Calculations on a neutral Ag-on-Co antisite defect in Sc<sub>5</sub>Co<sub>2</sub>Ag in Fmmm, No. 69 (simulation box of 32 atoms) with DFT-r2SCAN yield a mean density of states in a window of roughly ±0.4 eV centred on E<sub>F</sub> of 0.969 states/eV per atom.